First-principles data

At the MACE-MPA-0 (machine-learned potential) level, Pb<sub>2</sub>CdS<sub>2</sub>Te (space group Cm) shows a unit cell volume of 331.5 Å³, a number of formula units Z of 2 and a volume per atom of 27.62 Å³. According to r²SCAN, CaNi<sub>4</sub>Sn<sub>2</sub> (space group I4/mcm) has a unit-cell volume (28 atoms) of 455.3 Å³. At the r2SCAN+rVV10 level, TiNbS4 (space group P2/m) shows a cell volume V (6 atoms) of 116.0 Å³. According to HISS, Pd2Si (space group P4/nmm) has a volume of the unit cell of 86.15 Å³ and a number of atoms in the cell of 6. According to GGA-PBEsol, SiGe (space group Pm) has a volume of the unit cell of 175.3 Å³ and a number of formula units Z of 4. At the rev-vdW-DF2 level, CdZn<sub>3</sub>Te<sub>4</sub> (space group P-43m) shows a volume of the unit cell of 249.6 Å³, a number of atoms in the cell of 8 and a volume per atom of 31.21 Å³. According to r2SCAN+U, Ta<sub>5</sub>V<sub>7</sub>O<sub>24</sub> (space group Pm) has a unit cell volume of 391.7 Å³, a number of formula units Z of 1 and a volume per atom of 10.88 Å³. At the r²SCAN level, La<sub>4</sub>C<sub>5</sub>Cl<sub>2</sub> (space group C2/m) shows a conventional cell volume of 914.8 Å³ and a number of atoms in the cell of 44. According to r2SCAN+rVV10, cesium azide (space group P4/mmm) has a cell volume (Z = 1) of 88.08 Å³. According to LDA, Pb4S2SeTe (space group I-4m2) has a volume of the conventional unit cell (16 atoms) of 434.4 Å³ and a volume per atom of 27.15 Å³. According to r²SCAN, B4CO4 (space group I-4) has a unit cell volume of 119.9 Å³, a number of formula units Z of 2 and a volume per atom of 6.660 Å³. At the r2SCAN+rVV10 level, Th2BrCl3 (space group P3m1) shows a unit cell volume of 160.2 Å³ and a number of atoms in the cell of 6.